r2SCAN+rVV10 run on Pt₂SnO₆ (C2/m) finished: Cv (T = 50 K) = 23.4 J/(mol K), Cv (T = 100 K) = 53.1 J/(mol K), Cv (T = 200 K) = 116.1 J/(mol K), Cv (T = 298 K) = 159.3 J/(mol K), Cv (T = 600 K) = 204.3 J/(mol K), Cv (T = 1000 K) = 216.9 J/(mol K)